First-principles data

Co<sub>4</sub>Pd (space group P-3m1, #164) | MEAM (force field) | cell volume 119.4 Å³ | number of formula units Z 2
Na<sub>2</sub>O<sub>2</sub>Se<sub>2</sub>Zn<sub>3</sub> (space group C2/c, #15) | DFT-r2SCAN | unit cell volume (36 atoms) 646.6 Å³
Ca2La4Sn2CN (space group I4/mmm) | SevenNet-l3i5 (machine-learned potential) | unit-cell volume (Z = 2) 537.4 Å³
paraelectric alpha-potassium tetrabromozincate | DFT-PBE | volume of the conventional unit cell (Z = 2) 502.6 Å³
Fe<sub>5</sub>Ni<sub>3</sub> (space group Im-3m, #229) | MACE-MPA-0 (machine-learned potential) | unit cell volume 187.6 Å³ | number of atoms in the cell 16 | volume per atom 11.72 Å³
Mg<sub>4</sub>O<sub>8</sub>SiSn (space group F-43m, #216) | optB88-vdW | volume of the unit cell (56 atoms) 605.2 Å³
simple cubic germanium | rVV10 | conventional cell volume 20.20 Å³ | number of atoms in the cell 1
Ag<sub>3</sub>CaGe (space group P4mm, #99) | PET-OMat-S (machine-learned potential) | unit cell volume (Z = 1) 108.3 Å³